DFT results

MS2 run on Al₆BeO₁₀ [P2₁/c] finished: conventional cell volume (Z = 8) = 1175 Å³
r2SCAN run on PdY [Cmcm] finished: conventional cell volume (Z = 4) = 178.4 Å³
r²SCAN+rVV10 run on TlKRb₂Cl₆ [P2₁/c] finished: conventional cell volume = 623.6 Å³, number of atoms in the cell = 20, volume per atom = 31.18 Å³
PET-OMat-S (machine-learned potential) run on TiZr2NbSi4 [Pmm2] finished: conventional cell volume (Z = 1) = 134.2 Å³, volume per atom = 16.78 Å³
r²SCAN+rVV10 run on SiSeF₈ [P1] finished: conventional cell volume (10 atoms) = 138.6 Å³
WC run on ZnPb₃STe₂Se [Pm] finished: conventional cell volume = 234.6 Å³, number of formula units Z = 1
PBEsol run on Sn₄AuPdMg₂Ba₄ [Imm2] finished: conventional cell volume = 760.2 Å³, number of formula units Z = 2
r²SCAN+U run on CrCa₂AsO₆ [P2₁/m] finished: conventional cell volume (Z = 2) = 211.8 Å³, volume per atom = 10.59 Å³